Simulation summary

orthorhombic Na₃BeAlSi₂O₈ (P2₁2₁2) | r2SCAN | Na-projected mean phonon frequency 202 cm-1 | Be-projected mean phonon frequency 662 cm-1 | Al-projected mean phonon frequency 492 cm-1 | Si-projected mean phonon frequency 598 cm-1 | O-projected mean phonon frequency 504 cm-1
trigonal Ce₂AmO₆ (P3̄m1) | r2SCAN | bare conduction-electron plasma energy Ep 1.34 eV | minimum principal-axis bare plasma energy ħω_p,min 0.05 eV | lowest plasmon energy ħω_pl 0.59 eV | width of the transparent region above the plasmon frequency 0.40 eV | solar absorptivity of the opaque material 77 % | luminous transmittance T_lum for a 10 nm thin film 77 %
Cr(SO4)2 (P1) | r²SCAN+U | elastic constant C24 -5.1 GPa | elastic constant C25 -0.1 GPa | elastic constant C26 -3.5 GPa | elastic constant C34 3.7 GPa | elastic constant C35 4.2 GPa | elastic constant C36 1.3 GPa
ThRu4P12 (Im-3) | r2SCAN | centroid of the phonon DOS 294 cm-1 | first-moment Debye temperature 563 K | widest gap in the phonon density of states 16 cm-1 | E_ZPE 54.6 meV per atom | specific isochoric heat capacity cv at T = 298 K 0.352 J/g·K